Simulation summary

| formula | symmetry | theory | result |
|---|---|---|---|
| ZnGa$_{14}$Sn | P4/mmm | r²SCAN | Zn 3d orbital occupancy per atom 10; centre of gravity of the occupied Zn 3d states with respect to the Fermi energy -7.57 eV; Ga 4s orbital occupancy per atom 1.3; centre of gravity of the occupied Ga 4s states with respect to the Fermi energy -5.18 eV; Ga 4p orbital occupancy per atom 1.8; centre of gravity of the occupied Ga 4p states with respect to the Fermi energy -4.42 eV |
| La$_3$Y$_2$Co$_2$ | C2/m | r²SCAN | Co 3d orbital occupancy per atom 7.8; centre of gravity of the occupied Co 3d states with respect to the Fermi energy -1.92 eV |
| C26H22O10 | P-1 | r2SCAN+rVV10 | C 2p orbital occupancy per atom 2.6; mean energy of the filled carbon 2p states measured from the valence band edge -4.65 eV; H 1s orbital occupancy per atom 0.6; mean energy of the filled hydrogen 1s states measured from the valence band edge -5.56 eV; O 2p orbital occupancy per atom 4.6; mean energy of the filled oxygen 2p states measured from the valence band edge -4.02 eV |
| CuTe2 | Pa-3 | r²SCAN | Cu 3d orbital occupancy per atom 9.7; centre of gravity of the occupied Cu 3d states with respect to the Fermi energy -2.88 eV; Te 5s orbital occupancy per atom 1.9; centre of gravity of the occupied Te 5s states with respect to the Fermi energy -11.59 eV; Te 5p orbital occupancy per atom 4.3; centre of gravity of the occupied Te 5p states with respect to the Fermi energy -3.33 eV |
| KP | P2$_1$2$_1$2$_1$ | r2SCAN+rVV10 | K 3p orbital occupancy per atom 6.0; mean energy of the filled potassium 3p states measured from the valence band edge -14.78 eV; P 3p orbital occupancy per atom 4.0; mean energy of the filled phosphorus 3p states measured from the valence band edge -2.62 eV |
| PtZnIn | F$\bar{4}$3m | r²SCAN | In 5p orbital occupancy per atom 2.3; centre of gravity of the occupied In 5p states with respect to the Fermi energy -3.45 eV |
| Tl$_2$InAt$_3$ | Immm | r2SCAN+rVV10 | Tl 6s orbital occupancy per atom 2.0; mean energy of the filled thallium 6s states measured from the valence band edge -5.02 eV; Tl 6p orbital occupancy per atom 1.0; mean energy of the filled thallium 6p states measured from the valence band edge -3.51 eV; In 5s orbital occupancy per atom 1.9; mean energy of the filled indium 5s states measured from the valence band edge -3.33 eV |
| ZrGa$_6$Al | Cmmm | r²SCAN | Zr 4d orbital occupancy per atom 3.3; centre of gravity of the occupied Zr 4d states with respect to the Fermi energy -2.31 eV; Ga 4s orbital occupancy per atom 1.1; centre of gravity of the occupied Ga 4s states with respect to the Fermi energy -5.98 eV; Ga 4p orbital occupancy per atom 1.9; centre of gravity of the occupied Ga 4p states with respect to the Fermi energy -4.02 eV |